crystal & symmetry & system & measured & functional & remark & coefficient of the T-linear term in the electronic heat capacity [mJ/(mol K²)] \\
\hline
tetragonal MnAgZn(100) slab & P4/nmm & 4.2 Å thick layer & - & PBEsol+DMFT & doubtful: the cell's symmetry or starting geometry may have kept it from a lower structure & 19.752 \\
monoclinic YScFe$_2$CGe$_2$(010) slab & Cm & 3.9 Å thick layer & - & PBEsol+DMFT & - & 15.120 \\
tetragonal Nb$_4$CN$_2$ & I-4m2 & - & - & PBEsol+DMFT & - & 8.526 \\
MoSi5C6 & P3m1 & - & - & PBEsol+DMFT & - & 4.03 \\
SmFeSn & P4/nmm & - & - & PBEsol+DMFT & - & 43.02 \\
1T-NbS2 & P-3m1 & +2.4% uniaxial strain along [1-100] & unstrained NbS2 (phase not stated): Sommerfeld coefficient 10.71 mJ/(mol K²) & PBEsol+DMFT & - & 5.469 \\
Fe2Sn3Pb & Fmm2 & - & - & PBEsol+DMFT & - & 138.36 \\
Rh2AgSn4 & R-3m & (10-11) surface, 3.6 Å film & - & PBEsol+DMFT & - & 7.455 \\
tetragonal Ru$_2$Ir$_9$Co & P4/mmm & -2.4% equibiaxial strain in (001) & - & PBEsol+DMFT & - & 27.32 \\
FeCo4In5 & P4/mmm & +1.6% uniaxial strain along [110] & - & PBEsol+DMFT & - & 48.57 \\
Li2PdF3Br & Amm2 & - & - & PBEsol+DMFT & - & 31.773 \\
cubic Nb$_3$Se & Pm-3n & - & - & PBEsol+DMFT & - & 7.276 \\
hexagonal CoAl$_3$ & P6$_3$/mmc & - & - & PBEsol+DMFT & - & 1.892 \\
tetragonal RuAgCo$_2$Al$_4$ & I4/mmm & - & - & PBEsol+DMFT & - & 9.304 \\
cubic Ti$_4$CO$_3$ & Pm-3m & - & - & PBEsol+DMFT & - & 14.704 \\
tetragonal Co$_5$CuGa$_4$ & P4/mmm & - & - & PBEsol+DMFT & - & 21.98 \\
trigonal Ca$_3$SnNb$_2$O$_9$ & P-3m1 & - & - & PBEsol+DMFT & - & 16.54 \\
trigonal HfVS$_3$Te & P3m1 & +3% equibiaxial strain in (0001) & - & PBEsol+DMFT & - & 57.888 \\
tetragonal SrCo$_2$Ga$_2$(100) slab & P4/nmm & 10.4 Å thick layer & - & PBEsol+DMFT & - & 23.735 \\
tetragonal NbSiAs & P4/nmm & - & - & PBEsol+DMFT & - & 1.227 \\
orthorhombic W$_3$VC$_4$ & Amm2 & - & - & PBEsol+DMFT & - & 9.472 \\
Ti$_2$InN MAX phase & - & +0.8% equibiaxial strain in (10-10) & - & PBEsol+DMFT & - & 7.516 \\
hexagonal LaNiSb & P6$_3$/mmc & +3.6% equibiaxial strain in (10-10) & - & PBEsol+DMFT & - & 4.269 \\
monoclinic Hf$_2$TiN$_2$ & C2/m & - & - & PBEsol+DMFT & - & 5.150 \\